Simulation summary

With DFT (r2SCAN), we obtain for Y6CuS4 in Cmcm a lightness in the CIE L*a*b* color space of 74, an a* of 6, a yellowness (b*) of 20 and a chroma in the CIE L*a*b* colour space of 21. Calculations on holes in Bi2MgSe4 in R-3m with r²SCAN with spin–orbit coupling (remark: The undoped crystal's own electrons and holes change the coefficient by 10 μV/K or more up to 10¹⁸ per cm³ at 600 K and up to 10¹⁹ at 900 K, and the second set's often at heavier doping and lower temperature too. Those values, of which some even have their sign reversed, hang on the gap, and on giving electrons and holes the same relaxation time. r2SCAN usually makes a gap too narrow. HSE06 gives these bands a gap of 0.51 eV) yield an absolute Seebeck coefficient S(T = 900 K) at doping level N = 1e+18 cm⁻³ of -56 μV/K, an absolute Seebeck coefficient S(T = 900 K) at doping level N = 1e+19 cm⁻³ of 252 μV/K and an absolute Seebeck coefficient S(T = 900 K) at doping level N = 1e+20 cm⁻³ of 193 μV/K.